{"formula": "Y2Ga2Sn", "sg": "P4/mbm", "xc": "DFT (r2SCAN)", "yttrium 4d density of states at the Fermi energy per eV per yttrium atom": 0.52, "gallium 4s density of states at the Fermi energy per eV per gallium atom": 0.016, "gallium 4p density of states at the Fermi energy per eV per gallium atom": 0.14, "tin 5s density of states at the Fermi energy per eV per tin atom": 0.051, "tin 5p density of states at the Fermi energy per eV per tin atom": 0.13}
{"formula": "C9H7ClN2S2", "sg": "P21", "xc": "r²SCAN+rVV10 shifted to the HSE06 gap", "calculated energy difference ΔE (absorption onset minus band gap) [eV]": 0.02, "absorption threshold for vertical transitions at α = 10 μm⁻¹ [eV]": 2.52, "α_direct at λ = 589 nm [per μm]": 0.00, "theoretical maximum power conversion efficiency of a 0.5 μm thick solar cell from direct absorption [%]": 11.6}
{"formula": "PbCd2ZnSe4", "sg": "Pm", "case": "-2.4% biaxial strain in the (001) plane", "xc": "DFT (r2SCAN)", "energy difference ΔE with respect to the unstrained lattice [meV per atom]": 6.104, "⟨σ∥⟩ (tension positive) [GPa]": -1.496}
{"formula": "Cs2MnSnS4", "sg": "Fddd", "xc": "r²SCAN+rVV10", "hole effective mass along [010] [m_0]": 4.1, "hole effective mass along a [m_0]": 11, "c-axis hole mass mh,c [m_0]": 16}
{"formula": "CdGa2SiAs4", "sg": "I-42m", "xc": "DFT (r2SCAN)", "average volume per atom [Å3/atom]": 23.4}
{"formula": "SrIn2Se4", "sg": "Fddd", "xc": "hybrid DFT (HSE06)", "calculated VBM–CBM gap [eV]": 2.55}
{"formula": "CsNbN2", "sg": "Fd-3m", "case": "holes", "xc": "HSE06+SOC", "largest ratio of power factor to scattering time at room temperature [×10¹⁰ W/(m K² s)]": 37, "largest ratio of power factor to scattering time at 600 K [×10¹⁰ W/(m K² s)]": 60, "largest ratio of power factor to scattering time at 900 K [×10¹⁰ W/(m K² s)]": 73}
{"formula": "θ-Al2O3", "sg": "C2/m", "case": "vacancy of O next to interstitial H", "xc": "DFT (r2SCAN)", "metastable charge-state transition level (0/-1) referenced to the VBM [eV]": 4.52}
{"formula": "Mg14CdZnO16", "sg": "P4/mmm", "xc": "DFT (r2SCAN)", "ΔE(VB1–VB2) [eV]": 0.41}
{"formula": "KDyS2", "sg": "R-3m", "case": "hydrogen interstitial defect, in the growth that favours it most", "xc": "r²SCAN+rVV10 with HSE06 band edges", "defect formation energy at mid-gap [eV]": 1.74}
{"formula": "YbPdLi4", "sg": "F-43m", "xc": "DFT (PBEsol)", "bulk modulus B0 [GPa]": 32}
{"formula": "Zr2Co21B6", "sg": "Fm-3m", "xc": "DFT (r2SCAN)", "optical dielectric constant (imaginary part, 633 nm)": 28}
{"formula": "Mg2MnHfO6", "sg": "R3", "xc": "r²SCAN+U", "effective valence band density of states (300 K) [per cm³]": 1.5e+20, "energy separation to the next valence band of the same spin [eV]": 0.06, "E_VBM − E_VBM(opposite spin) [eV]": 0.17}
{"formula": "DyRh2Si2", "sg": "I4/mmm", "xc": "DFT (r2SCAN)", "CIE L*": 79, "CIE a*": -5, "CIELAB b*": 13, "CIELAB chroma C*": 13}
{"formula": "CdSnZn2Te4", "sg": "I-4", "case": "+0.75% uniaxial strain along [001]", "xc": "DFT (r2SCAN)", "remark": "without LO-TO splitting", "highest-frequency Γ mode without LO–TO splitting [cm-1]": 171}
{"formula": "Cu3MgFe2O8", "sg": "R-3m", "xc": "r²SCAN+U", "calculated band gap Eg of the nonmetallic spin channel [eV]": 2.23}
{"formula": "Rb2SbSeCl5", "sg": "I4mm", "xc": "hybrid DFT (HSE06)", "calculated VBM–CBM gap [eV]": 1.18}
{"formula": "InGa2Al3Sb6", "sg": "P3m1", "case": "+2% biaxial strain in the (11-20) plane", "xc": "DFT (r2SCAN)", "average volume per atom [Å3/atom]": 31.1}
{"formula": "RhTeBr", "sg": "C2/m", "xc": "PET-OMAD-S+D3(BJ) (machine-learned potential)", "remark": "doubtful: it relaxed to a cell whose proportions differ from the given one's by over 8%", "average volume per atom [Å3/atom]": 22.2}
{"formula": "(001)-oriented CuCd2GaTe4 surface", "sg": "I-42m", "case": "terminated by half a layer of Cd over 2 Te", "xc": "r²SCAN+rVV10", "tensile surface stress τ averaged over in-plane directions [N/m]": 0.1}
{"formula": "Ca3In8", "sg": "C2/m", "xc": "DFT (r2SCAN)", "hyperbolic bandwidth [eV]": 0.00, "average interband dielectric loss factor ε″ over the 800–2500 nm band": 39}
{"formula": "zincblende GaAs", "sg": "F-43m", "case": "defect pair of an arsenic vacancy and gallium-site tin", "xc": "DFT (r2SCAN)", "remark": "Sn_Ga–v_As can rearrange into a lower defect", "charge-state transition level (+2/0) referenced to the VBM [eV]": 0.41}
{"formula": "Ba2YCu2F11", "sg": "P32", "xc": "r²SCAN+U", "Y-site Vzz [×10²¹ V/m²]": -8.82, "(Vxx − Vyy)/Vzz at the Y site": 0.26}
{"formula": "Y2Ge3Si2", "sg": "C2/m", "xc": "r²SCAN+rVV10", "average DOS within approximately ±0.2 eV of the Fermi level [states/eV per atom]": 0.253}